First-principles data

Crystal, Space group, Method, V_AFQMC [Å³ per atom], Relative change in cell volume on going from DFT to auxiliary-field QMC [%], Bulk modulus from auxiliary-field quantum Monte Carlo [GPa]
Zn4O2NF, #82, AFQMC on the volume (with the RPA's size correction), 12.54, 1.0, 126